First-principles data

rhombohedral GaP (R-3m, #166), (0001) face, 18.9 Å thick layer / PBEsol+D3+SOC / computed energy gap: 0.00 eV [lab value: bulk GaP (phase not stated): band gap 2.3 eV (indirect, approximate)]
cubic Rb2Se, (001) plane strained biaxially by +2.4% / HSE06@PBE / computed energy gap: 2.56 eV